Computed values

hexagonal F3Mn (space group #175), start: HSE06; spin-polarised G₀W₀@HSE06 (with r2SCAN+U's spin-orbit coupling added); band gap by G0W0 from HSE06 with spin-orbit coupling: 3.86 eV; splitting of the conduction edge between the spins by G0W0 from HSE06 with spin-orbit coupling: 2.44 eV; margin from the conduction edge up to the lowest empty d level by G0W0 from HSE06 with spin-orbit coupling: 0.00 eV